DFT results

Calculations on OTi3W (#123) with r²SCAN yield a cell volume V of 69.35 Å³ and a number of formula units Z of 1.

Calculations on Y3LuSc4In4O2 (Amm2) with SevenNet-0 (machine-learned potential) yield a unit cell volume of 637.7 Å³ and a number of formula units Z of 2.